DFT results

At the r2SCAN level, cubic Mn-Fe compound Mn$_{17}$Fe$_{12}$ (I$\bar{4}$3m, No. 217) shows a conventional cell volume (Z = 2) of 761.5 Å³. According to r2SCAN, orthorhombic cadmium lead bismuth antimonide (CdPbBiSb) (I2$_1$2$_1$2$_1$, No. 24) has a conventional cell volume (16 atoms) of 609.7 Å³.